DFT results

AsPTe$_{3}$ (space group C2/m)
functional: r²SCAN+D3(BJ)
conventional cell volume (Z = 4): 541.2 Å³
volume per atom: 27.06 Å³

LuPdIn (space group P-62m)
functional: r2SCAN meta-GGA
conventional cell volume (Z = 3): 186.5 Å³

Rb$_{4}$AgAu$_{3}$ (space group Im-3m)
functional: r²SCAN+rVV10
conventional cell volume: 533.6 Å³
number of formula units Z: 2

CrV$_{3}$O$_{6}$ (space group P1)
functional: r²SCAN+U
conventional cell volume (Z = 1): 100.4 Å³